Simulation summary

Nb10Ge7 (P-31m), reaction: uptake_O2
functional: the RPA on a reaction (on r2SCAN's orbitals, with some energies from r2SCAN)
remark: from its rivals
RPA-calculated energy liberated on incorporation of O2: 7.22 eV per molecule